Calculated properties

According to r2SCAN, As in Si(001) exposed to Sb at Δμ_Sb = −0.4 eV has a surface energy (E_surf) of 0.721 J/m^2, a clearing chemical potential of -1.07 eV, a distance in μ from phase coexistence of 0.67 eV and a segregation energy ΔE_seg of -1.11 eV.